With r²SCAN+rVV10, we obtain for Y4Te7 in P-42m a principal component of the electric field gradient at the yttrium site of 2.67 ×10²¹ V/m² and an yttrium electric field gradient (EFG) asymmetry parameter of 0.30.

Calculations on Rh2ErB2C in I4/mmm with r2SCAN yield a principal component of the electric field gradient at the rhodium site of 12.7 ×10²¹ V/m², a rhodium electric field gradient (EFG) asymmetry parameter of 0.00, a principal component of the electric field gradient at the boron site of -1.48 ×10²¹ V/m², a boron electric field gradient (EFG) asymmetry parameter of 0.00, an abs(CQ) for B of 1.46 MHz and a highest B NQR frequency of 0.728 MHz.

Calculations on VCs2PoSe2 in C2/m with r²SCAN+rVV10 yield a principal component of the electric field gradient at the vanadium site of 6.29 ×10²¹ V/m², a vanadium electric field gradient (EFG) asymmetry parameter of 0.61, an abs(CQ) for V of 7.91 MHz, a highest V NQR frequency of 1.63 MHz, a principal component of the electric field gradient at the polonium site of -18.5 ×10²¹ V/m² and a polonium electric field gradient (EFG) asymmetry parameter of 0.53.

Calculations on C6H4CsNO3 in P2_1/c with r²SCAN+rVV10 yield a principal component of the electric field gradient at the cesium site of -6.96 ×10²¹ V/m², a cesium electric field gradient (EFG) asymmetry parameter of 0.72, an abs(CQ) for Cs of 0.577 MHz, a highest Cs NQR frequency of 0.117 MHz, a principal component of the electric field gradient at the nitrogen site of -3.62 ×10²¹ V/m² and a nitrogen electric field gradient (EFG) asymmetry parameter of 0.79.